crystal, space group, theory, result
SmAsO4, I41/a, "r²SCAN, quasi-harmonic to first order", average linear CTE at 300 K (r2SCAN) 6.7 ppm/°C; average linear thermal expansion coefficient from 300 to 1000 K calculated with r2SCAN 7.9 ppm/°C; average Grüneisen parameter at 300 K (r2SCAN) 1.22; isochoric temperature derivative of pressure at 300 K from r2SCAN 3.02 MPa/K
cubic Ag₉Zn₂Si₂, No. 217, "r²SCAN, quasi-harmonic to first order", average linear CTE at 300 K (r2SCAN) 22.5 ppm/°C; average Grüneisen parameter at 300 K (r2SCAN) 2.64; isochoric temperature derivative of pressure at 300 K from r2SCAN 6.45 MPa/K
monoclinic Sc₂ZrTe₄, No. 12, "r²SCAN, quasi-harmonic to first order", average linear CTE at 300 K (r2SCAN) 11.7 ppm/°C; average linear thermal expansion coefficient from 300 to 1000 K calculated with r2SCAN 12.1 ppm/°C; average Grüneisen parameter at 300 K (r2SCAN) 1.268; isochoric temperature derivative of pressure at 300 K from r2SCAN 1.77 MPa/K